At the r2SCAN+rVV10 with HSE06 band edges level, rhombohedral Bi2Te2S(0001) grown on rhombohedral Sb2Te3(0001) shows a valence band step from the substrate to the film of -0.523 eV and a conduction band step from the substrate to the film of -0.501 eV.
At the r2SCAN+rVV10 with HSE06 band edges level, tetragonal InGaP2(001) [zincblende (100)] grown on cubic SrN2O6(100) shows a valence band step from the substrate to the film of 4.58 eV and a conduction band step from the substrate to the film of 0.58 eV.
According to r2SCAN+rVV10 with HSE06 band edges, orthorhombic La3TaO7(110) grown on fluorite CaF2(111) has a valence band step from the substrate to the film of 3.97 eV and a conduction band step from the substrate to the film of -0.59 eV.
According to r2SCAN+rVV10 with HSE06 band edges, cubic SrO(100) grown on trigonal SrMg2N2(0001), fit 2 has a valence band step from the substrate to the film of -2.17 eV and a conduction band step from the substrate to the film of -0.341 eV.
According to r2SCAN+rVV10 with HSE06 band edges, cubic Xe(111) grown on trigonal AgScSe2(10-10) has a valence band step from the substrate to the film of -2.65 eV and a conduction band step from the substrate to the film of 2.97 eV.
According to r2SCAN+rVV10 with HSE06 band edges, orthorhombic BiInO3(010) grown on cubic MgRh2O4(110) has a valence band step from the substrate to the film of -0.78 eV.
According to r2SCAN+rVV10 with HSE06 band edges, tetragonal Ba4Sb2O(101) grown on tetragonal BaTe3(101), fit 2 has a valence band step from the substrate to the film of 0.947 eV and a conduction band step from the substrate to the film of 0.521 eV.
At the r2SCAN+rVV10 with HSE06 band edges level, P212121 Ag2SiO3(001) on I-4 BAsO4(100) shows a valence band step from the substrate to the film of 3.31 eV and a conduction band step from the substrate to the film of -1.41 eV.